Calculated properties

With PET-OMat-S (machine-learned potential), we obtain for Co5Ag2Cu (P3m1) a volume of the unit cell (Z = 1) of 102.7 Å³ and a volume per atom of 12.83 Å³.
With DFT-r2SCAN, we obtain for Ti8CuSb2 (C2/m) a unit cell volume of 379.1 Å³ and a number of formula units Z of 2.
With DFT-r2SCAN, we obtain for LaRhH3 (P2_1/m) a unit cell volume of 236.8 Å³ and a number of formula units Z of 4.
Calculations on Si3As2Se3 (P-1) with r²SCAN+rVV10 yield a conventional cell volume (Z = 2) of 407.2 Å³.
With SevenNet-0 (machine-learned potential), we obtain for NaHZr2O5 (Cm) a volume of the unit cell of 239.6 Å³ and a number of formula units Z of 2.
With DFT-PBEsol, we obtain for Hf3Zr2C5 (R-3m) a unit cell volume (hexagonal axes) of 372.6 Å³ and a number of atoms in the cell of 30.
With DFT-r2SCAN, we obtain for dipotassium molybdate (Fd-3m) a cell volume V (56 atoms) of 976.1 Å³.
With DFT-PBEsol, we obtain for CaF2 (Pnma) a conventional cell volume of 146.3 Å³ and a number of formula units Z of 4.
With r²SCAN+U, we obtain for SrV4O9 (P4/n) a cell volume (28 atoms) of 371.8 Å³.
With DFT-PBE, we obtain for LiAg7 (Fm-3m) a conventional cell volume of 559.8 Å³ and a number of atoms in the cell of 32.
Calculations on LiAgGaBO4 (I-4) with SevenNet-l3i5 (machine-learned potential) yield a unit-cell volume (16 atoms) of 168.8 Å³ and a volume per atom of 10.55 Å³.
Calculations on CdZn3S2Se2 (R3m) with DFT-r2SCAN yield a conventional cell volume (hexagonal axes) of 541.0 Å³, a number of atoms in the cell of 24 and a volume per atom of 22.54 Å³.